Calculated properties

Q: What does r2SCAN+rVV10 give for KNaNpBr6 (P-31c)?
A: The calculated energy band gap is 1.66 eV.

Task: estimate the WC result for Bi incorporated on the Te sublattice (next to 3 Hf) in a sheet of Hf2TiSe2Te4 (1-in-12 replacement) (remark: doubtful: it includes the strain energy of another functional's geometry).
Answer: energy of substitution 1.61 eV

Q: What does r²SCAN give for NbNi2Ru (P4/mmm)?
A: The real part ε1 of the complex permittivity for 633 nm light is -5.4 and the imaginary permittivity ε″ at 633 nm is 50.

Task: estimate the r²SCAN result for tetragonal BaDy2PdO5 (barium dysprosium palladium oxide) (P4/mbm).
Answer: incompressibility 150 GPa